DFT results

| Crystal | Space group | Functional | Result |
|---|---|---|---|
| orthorhombic SrIrSn2 intermetallic | Cmcm, no. 63 | r2SCAN meta-GGA | unit cell volume 389.6 Å³; number of atoms in the cell 16 |
| monoclinic HfSn3O5 (hafnium tin oxide) | P21/c, no. 14 | r2SCAN+rVV10 | unit cell volume (Z = 4) 607.7 Å³ |
| orthorhombic Hg4TeSe3 | Pmn21, no. 31 | r2SCAN+rVV10 | unit cell volume 486.1 Å³; number of formula units Z 2 |
| rhombohedral BiSb3Te6 | R3m, no. 160 | PBE+D3 | unit cell volume (hexagonal axes) 1004 Å³; number of formula units Z 3 |
| tetragonal AuIn3As2Te2 | P-4m2, no. 115 | BEEF-vdW | unit cell volume (Z = 1) 262.8 Å³ |
| monoclinic ZrSnPtSe5S | Cm, no. 8 | r2SCAN+rVV10 | unit cell volume 427.8 Å³; number of atoms in the cell 18 |
| orthorhombic InGa2As3 (indium gallium arsenide) | Imm2, no. 44 | DFT (PBE) | unit cell volume (12 atoms) 306.8 Å³ |
| SrMo2O5 | Cm | r2SCAN meta-GGA | unit cell volume (Z = 8) 766.1 Å³ |